Sr2PdAg3Ga4 (space group P-4m2) was studied in DFT (r2SCAN), where its free-carrier plasma frequency equals 5.34 eV, its v_F,rms equals 6.99 ×10⁵ m/s, its ρ·λ equals 12.9 ×10⁻¹⁶ Ω m², its smallest intraband plasma frequency equals 3.63 eV, its Drude plasma energy (maximum over directions) equals 6.02 eV and its resistivity–mean free path product along the best axis equals 10.1 ×10⁻¹⁶ Ω m².
Within DFT (r2SCAN), GaRh3Zn2 (space group Cmmm) is found to have a free-carrier plasma frequency of 6.22 eV, a v_F,rms of 7.76 ×10⁵ m/s, a ρ·λ of 10.3 ×10⁻¹⁶ Ω m², a smallest intraband plasma frequency of 6.10 eV, a Drude plasma energy (maximum over directions) of 6.36 eV and a resistivity–mean free path product along the best axis of 9.89 ×10⁻¹⁶ Ω m².
Within DFT (r2SCAN), Al4GaRu5 (space group P4/mmm) is found to have a free-carrier plasma frequency of 7.27 eV, a v_F,rms of 5.83 ×10⁵ m/s, a ρ·λ of 6.20 ×10⁻¹⁶ Ω m², a smallest intraband plasma frequency of 6.89 eV, a Drude plasma energy (maximum over directions) of 7.45 eV and a resistivity–mean free path product along the best axis of 5.86 ×10⁻¹⁶ Ω m².
Within DFT (r2SCAN), LaRu3Si7 (space group R-3c) is found to have a free-carrier plasma frequency of 2.10 eV, a v_F,rms of 2.91 ×10⁵ m/s, a ρ·λ of 35.3 ×10⁻¹⁶ Ω m², a smallest intraband plasma frequency of 1.90 eV, a Drude plasma energy (maximum over directions) of 2.20 eV and a resistivity–mean free path product along the best axis of 31.8 ×10⁻¹⁶ Ω m².
C2Hf4InTl (space group P-6m2) was studied in DFT (r2SCAN), where its free-carrier plasma frequency equals 4.11 eV, its v_F,rms equals 6.99 ×10⁵ m/s, its ρ·λ equals 21.1 ×10⁻¹⁶ Ω m², its smallest intraband plasma frequency equals 1.74 eV, its Drude plasma energy (maximum over directions) equals 4.88 eV and its resistivity–mean free path product along the best axis equals 15.3 ×10⁻¹⁶ Ω m².
Bi3In2Rb3 (space group Cmcm) was studied in r2SCAN+rVV10, where its free-carrier plasma frequency equals 0.46 eV, its v_F,rms equals 2.61 ×10⁵ m/s, its ρ·λ equals 683 ×10⁻¹⁶ Ω m², its smallest intraband plasma frequency equals 0.29 eV, its Drude plasma energy (maximum over directions) equals 0.58 eV and its resistivity–mean free path product along the best axis equals 435 ×10⁻¹⁶ Ω m².
Co2Ga3Hf3Ir (space group P-62m) was studied in DFT (r2SCAN), where its free-carrier plasma frequency equals 2.52 eV, its v_F,rms equals 2.33 ×10⁵ m/s, its ρ·λ equals 21.0 ×10⁻¹⁶ Ω m², its smallest intraband plasma frequency equals 2.29 eV, its Drude plasma energy (maximum over directions) equals 2.94 eV and its resistivity–mean free path product along the best axis equals 16.7 ×10⁻¹⁶ Ω m².
Within r2SCAN+rVV10, GdCBr (space group C2/m) is found to have a free-carrier plasma frequency of 2.34 eV, a v_F,rms of 4.05 ×10⁵ m/s, a ρ·λ of 38.5 ×10⁻¹⁶ Ω m², a smallest intraband plasma frequency of 0.27 eV, a Drude plasma energy (maximum over directions) of 2.87 eV and a resistivity–mean free path product along the best axis of 24.8 ×10⁻¹⁶ Ω m².
CuNi9Zn2 (space group P4/mmm) was studied in DFT (r2SCAN), where its free-carrier plasma frequency equals 5.19 eV, its v_F,rms equals 4.13 ×10⁵ m/s, its ρ·λ equals 9.07 ×10⁻¹⁶ Ω m², its smallest intraband plasma frequency equals 5.15 eV, its Drude plasma energy (maximum over directions) equals 5.21 eV and its resistivity–mean free path product along the best axis equals 9.01 ×10⁻¹⁶ Ω m².
CrPtRh4 (space group Pmmm) was studied in DFT (r2SCAN), where its free-carrier plasma frequency equals 4.68 eV, its v_F,rms equals 3.20 ×10⁵ m/s, its ρ·λ equals 7.98 ×10⁻¹⁶ Ω m², its smallest intraband plasma frequency equals 3.94 eV, its Drude plasma energy (maximum over directions) equals 5.45 eV and its resistivity–mean free path product along the best axis equals 6.49 ×10⁻¹⁶ Ω m².
Within DFT (r2SCAN), La6MgSc2 (space group C2/m) is found to have a free-carrier plasma frequency of 2.13 eV, a v_F,rms of 2.10 ×10⁵ m/s, a ρ·λ of 24.5 ×10⁻¹⁶ Ω m², a smallest intraband plasma frequency of 1.59 eV, a Drude plasma energy (maximum over directions) of 2.81 eV and a resistivity–mean free path product along the best axis of 14.6 ×10⁻¹⁶ Ω m².
AsPt2SbSr (space group P4/nmm) was studied in DFT (r2SCAN), where its free-carrier plasma frequency equals 4.19 eV, its v_F,rms equals 5.26 ×10⁵ m/s, its ρ·λ equals 17.6 ×10⁻¹⁶ Ω m², its smallest intraband plasma frequency equals 2.27 eV, its Drude plasma energy (maximum over directions) equals 4.87 eV and its resistivity–mean free path product along the best axis equals 13.2 ×10⁻¹⁶ Ω m².
Ba2Mg4Zn3In (space group P-4m2) was studied in DFT (r2SCAN), where its free-carrier plasma frequency equals 3.49 eV, its v_F,rms equals 4.81 ×10⁵ m/s, its ρ·λ equals 21.8 ×10⁻¹⁶ Ω m², its smallest intraband plasma frequency equals 2.28 eV, its Drude plasma energy (maximum over directions) equals 3.96 eV and its resistivity–mean free path product along the best axis equals 17.4 ×10⁻¹⁶ Ω m².
Fe3Pt (space group Cmcm) was studied in DFT (r2SCAN), where its free-carrier plasma frequency equals 5.68 eV, its v_F,rms equals 5.15 ×10⁵ m/s, its ρ·λ equals 10.4 ×10⁻¹⁶ Ω m², its smallest intraband plasma frequency equals 5.54 eV, its Drude plasma energy (maximum over directions) equals 5.83 eV and its resistivity–mean free path product along the best axis equals 9.65 ×10⁻¹⁶ Ω m².
MgRu2Sn (space group P4/mmm) was studied in DFT (r2SCAN), where its free-carrier plasma frequency equals 5.99 eV, its v_F,rms equals 4.82 ×10⁵ m/s, its ρ·λ equals 7.65 ×10⁻¹⁶ Ω m², its smallest intraband plasma frequency equals 5.97 eV, its Drude plasma energy (maximum over directions) equals 6.05 eV and its resistivity–mean free path product along the best axis equals 7.51 ×10⁻¹⁶ Ω m².
Within DFT (r2SCAN), Mg4Sc5Y (space group P4/mmm) is found to have a free-carrier plasma frequency of 2.31 eV, a v_F,rms of 2.34 ×10⁵ m/s, a ρ·λ of 24.1 ×10⁻¹⁶ Ω m², a smallest intraband plasma frequency of 1.86 eV, a Drude plasma energy (maximum over directions) of 2.51 eV and a resistivity–mean free path product along the best axis of 21.4 ×10⁻¹⁶ Ω m².
Within DFT (r2SCAN), AlAu6Mg2Zn (space group P-1) is found to have a free-carrier plasma frequency of 6.49 eV, a v_F,rms of 10.2 ×10⁵ m/s, a ρ·λ of 12.5 ×10⁻¹⁶ Ω m², a smallest intraband plasma frequency of 5.74 eV, a Drude plasma energy (maximum over directions) of 7.05 eV and a resistivity–mean free path product along the best axis of 11.0 ×10⁻¹⁶ Ω m².
InNi5Zn4 (space group P4/mmm) was studied in DFT (r2SCAN), where its free-carrier plasma frequency equals 5.30 eV, its v_F,rms equals 5.02 ×10⁵ m/s, its ρ·λ equals 9.57 ×10⁻¹⁶ Ω m², its smallest intraband plasma frequency equals 5.07 eV, its Drude plasma energy (maximum over directions) equals 5.41 eV and its resistivity–mean free path product along the best axis equals 8.44 ×10⁻¹⁶ Ω m².
Cu2Gd4O (space group I4/mmm) was studied in DFT (r2SCAN), where its free-carrier plasma frequency equals 2.42 eV, its v_F,rms equals 2.29 ×10⁵ m/s, its ρ·λ equals 22.9 ×10⁻¹⁶ Ω m², its smallest intraband plasma frequency equals 1.89 eV, its Drude plasma energy (maximum over directions) equals 2.64 eV and its resistivity–mean free path product along the best axis equals 20.5 ×10⁻¹⁶ Ω m².
GdPdTl (space group P-62m) was studied in DFT (r2SCAN), where its free-carrier plasma frequency equals 3.59 eV, its v_F,rms equals 4.61 ×10⁵ m/s, its ρ·λ equals 19.3 ×10⁻¹⁶ Ω m², its smallest intraband plasma frequency equals 3.09 eV, its Drude plasma energy (maximum over directions) equals 4.43 eV and its resistivity–mean free path product along the best axis equals 12.6 ×10⁻¹⁶ Ω m².
Ba3CaPt8 (space group R3m) was studied in DFT (r2SCAN), where its free-carrier plasma frequency equals 3.65 eV, its v_F,rms equals 4.41 ×10⁵ m/s, its ρ·λ equals 17.4 ×10⁻¹⁶ Ω m², its smallest intraband plasma frequency equals 3.55 eV, its Drude plasma energy (maximum over directions) equals 3.84 eV and its resistivity–mean free path product along the best axis equals 15.2 ×10⁻¹⁶ Ω m².
Ni5GaSe8 (space group F-43m) was studied in DFT (r2SCAN), where its free-carrier plasma frequency equals 2.48 eV, its v_F,rms equals 3.50 ×10⁵ m/s, its ρ·λ equals 30.5 ×10⁻¹⁶ Ω m² and its degree of spin polarization of the current equals 100 %.
Within DFT (r2SCAN), Mg2IrZn3 (space group R-3m) is found to have a free-carrier plasma frequency of 4.48 eV, a v_F,rms of 5.86 ×10⁵ m/s, a ρ·λ of 15.4 ×10⁻¹⁶ Ω m², a smallest intraband plasma frequency of 4.36 eV, a Drude plasma energy (maximum over directions) of 4.70 eV and a resistivity–mean free path product along the best axis of 13.6 ×10⁻¹⁶ Ω m².
Co2NiSe4 (space group Fd-3m) was studied in DFT (r2SCAN), where its free-carrier plasma frequency equals 2.42 eV, its v_F,rms equals 3.23 ×10⁵ m/s and its ρ·λ equals 30.0 ×10⁻¹⁶ Ω m².
Cu3Ag (space group P4/nmm) was studied in DFT (r2SCAN), where its free-carrier plasma frequency equals 8.62 eV, its v_F,rms equals 11.4 ×10⁵ m/s, its ρ·λ equals 7.69 ×10⁻¹⁶ Ω m², its smallest intraband plasma frequency equals 8.38 eV, its Drude plasma energy (maximum over directions) equals 8.73 eV and its resistivity–mean free path product along the best axis equals 7.31 ×10⁻¹⁶ Ω m².
GaRuSc2 (space group P4/mmm) was studied in DFT (r2SCAN), where its free-carrier plasma frequency equals 4.66 eV, its v_F,rms equals 5.71 ×10⁵ m/s, its ρ·λ equals 14.0 ×10⁻¹⁶ Ω m², its smallest intraband plasma frequency equals 4.30 eV, its Drude plasma energy (maximum over directions) equals 4.82 eV and its resistivity–mean free path product along the best axis equals 12.8 ×10⁻¹⁶ Ω m².
Within DFT (r2SCAN), RhAuBi2 (space group P-3m1) is found to have a free-carrier plasma frequency of 5.89 eV, a v_F,rms of 7.40 ×10⁵ m/s, a ρ·λ of 11.0 ×10⁻¹⁶ Ω m², a smallest intraband plasma frequency of 4.61 eV, a Drude plasma energy (maximum over directions) of 6.44 eV and a resistivity–mean free path product along the best axis of 9.29 ×10⁻¹⁶ Ω m².
CoGaV (space group P63/mmc) was studied in DFT (r2SCAN), where its free-carrier plasma frequency equals 3.44 eV, its v_F,rms equals 2.97 ×10⁵ m/s, its ρ·λ equals 13.0 ×10⁻¹⁶ Ω m², its smallest intraband plasma frequency equals 3.38 eV, its Drude plasma energy (maximum over directions) equals 3.55 eV and its resistivity–mean free path product along the best axis equals 12.4 ×10⁻¹⁶ Ω m².
Within DFT (r2SCAN), B2CuRh5Y2 (space group P4/mbm) is found to have a free-carrier plasma frequency of 4.00 eV, a v_F,rms of 4.39 ×10⁵ m/s, a ρ·λ of 14.1 ×10⁻¹⁶ Ω m², a smallest intraband plasma frequency of 2.91 eV, a Drude plasma energy (maximum over directions) of 5.56 eV and a resistivity–mean free path product along the best axis of 7.06 ×10⁻¹⁶ Ω m².
Ga2PdPtSr (space group P4/nmm) was studied in DFT (r2SCAN), where its free-carrier plasma frequency equals 4.74 eV, its v_F,rms equals 6.13 ×10⁵ m/s, its ρ·λ equals 14.1 ×10⁻¹⁶ Ω m², its smallest intraband plasma frequency equals 3.21 eV, its Drude plasma energy (maximum over directions) equals 5.34 eV and its resistivity–mean free path product along the best axis equals 10.9 ×10⁻¹⁶ Ω m².
Within DFT (r2SCAN), La5Ni (space group Cmcm) is found to have a free-carrier plasma frequency of 1.58 eV, a v_F,rms of 1.87 ×10⁵ m/s, a ρ·λ of 39.5 ×10⁻¹⁶ Ω m², a smallest intraband plasma frequency of 1.23 eV, a Drude plasma energy (maximum over directions) of 1.84 eV and a resistivity–mean free path product along the best axis of 30.3 ×10⁻¹⁶ Ω m².
Within DFT (r2SCAN), In2MnNi9 (space group P4/mmm) is found to have a free-carrier plasma frequency of 4.62 eV, a v_F,rms of 3.95 ×10⁵ m/s, a ρ·λ of 10.8 ×10⁻¹⁶ Ω m², a smallest intraband plasma frequency of 4.33 eV, a Drude plasma energy (maximum over directions) of 4.76 eV and a resistivity–mean free path product along the best axis of 9.97 ×10⁻¹⁶ Ω m².